{"formula": "lead(II) oxide (PbO)", "sg": "Ibam", "xc": "r²SCAN+rVV10", "unit cell volume [Å³]": 309.4, "number of formula units Z": 8}
{"formula": "mercury lead telluride (Hg4PbTe5)", "sg": "R-3m", "xc": "DFT-r2SCAN", "cell volume V (hexagonal axes, Z = 3) [Å³]": 884.7}
{"formula": "HfZrSi2O8", "sg": "I-4m2", "xc": "MACE-MPA-0 (machine-learned potential)", "unit-cell volume [Å³]": 268.2, "number of formula units Z": 2}
{"formula": "magnesium tin nitride (MgSnN2)", "sg": "R3m", "xc": "DFT-PBE", "cell volume (hexagonal axes) [Å³]": 173.8, "number of formula units Z": 3}
{"formula": "lithium barium calcium arsenide (Li2BaCaAs2)", "sg": "P-3m1", "xc": "r²SCAN+SOC", "conventional cell volume [Å³]": 141.7, "number of formula units Z": 1, "volume per atom [Å³]": 23.62}
{"formula": "Si3C", "sg": "P-4m2", "xc": "DFT (LDA)", "unit cell volume [Å³]": 57.32, "number of formula units Z": 1, "volume per atom [Å³]": 14.33}
{"formula": "intermetallic YCd3", "sg": "Fm-3m", "xc": "PW91", "cell volume (Z = 4) [Å³]": 371.6}
{"formula": "Pd2As3P", "sg": "P1", "xc": "DFT-PBEsol", "unit cell volume (6 atoms) [Å³]": 112.4}
{"formula": "intermetallic NbW3", "sg": "Immm", "xc": "SevenNet-0 (machine-learned potential)", "unit cell volume (8 atoms) [Å³]": 132.9}
{"formula": "HfZrSiGeO8", "sg": "I-4m2", "xc": "SevenNet-l3i5 (machine-learned potential)", "unit cell volume (24 atoms) [Å³]": 278.0, "volume per atom [Å³]": 11.58}
{"formula": "MgBePbGeP4", "sg": "I-4", "xc": "DFT (LDA)", "unit cell volume [Å³]": 331.4, "number of formula units Z": 2}
{"formula": "Nb7B6C3", "sg": "Cmmm", "xc": "DFT-r2SCAN", "unit cell volume (Z = 2) [Å³]": 337.6}
{"formula": "intermetallic Mg10TlIn", "sg": "C2", "xc": "DFT-PBEsol", "cell volume V (Z = 2) [Å³]": 541.8}
{"formula": "intermetallic PtCu3", "sg": "C2/m", "xc": "MEAM (force field)", "volume of the unit cell (8 atoms) [Å³]": 102.2}
{"formula": "indium aluminum arsenide (In5AlAs6)", "sg": "P3m1", "xc": "r²SCAN+rVV10", "cell volume V [Å³]": 326.1, "number of formula units Z": 1}
{"formula": "intermetallic Hf2GaBi3", "sg": "P-4m2", "xc": "AM05", "conventional cell volume [Å³]": 140.6, "number of atoms in the cell": 6}
{"formula": "zirconium niobium indium antimonide (ZrNb5InSb)", "sg": "Pmm2", "xc": "r²SCAN+rVV10", "unit cell volume (8 atoms) [Å³]": 151.7, "volume per atom [Å³]": 18.96}
{"formula": "intermetallic Nb8Fe", "sg": "I4/mmm", "xc": "DFT-r2SCAN", "unit cell volume [Å³]": 307.0, "number of formula units Z": 2, "volume per atom [Å³]": 17.06}
{"formula": "Ca2LaSnN", "sg": "P4/mmm", "xc": "DFT-r2SCAN", "unit cell volume (5 atoms) [Å³]": 122.8}
{"formula": "intermetallic Ti2AgAl5", "sg": "P2", "xc": "DFT-PBEsol", "unit-cell volume [Å³]": 129.0, "number of formula units Z": 1}
{"formula": "barium aluminum iridium oxide (Ba2AlIr3O12)", "sg": "R-3m", "xc": "DFT-r2SCAN", "unit cell volume (hexagonal axes) [Å³]": 736.6, "number of formula units Z": 3, "volume per atom [Å³]": 13.64}
{"formula": "rock-salt SrTe", "sg": "Fm-3m", "xc": "DFT-PBEsol", "cell volume V [Å³]": 289.3, "number of formula units Z": 4}
{"formula": "calcium gadolinium mercury oxide (CaGd2HgO5)", "sg": "I4/mcm", "xc": "PBE+U", "unit cell volume (Z = 4) [Å³]": 542.5}
{"formula": "Ba2Mn2FeCoP4", "sg": "C222", "xc": "PET-OMat-S (machine-learned potential)", "conventional cell volume [Å³]": 369.5, "number of atoms in the cell": 20, "volume per atom [Å³]": 18.48}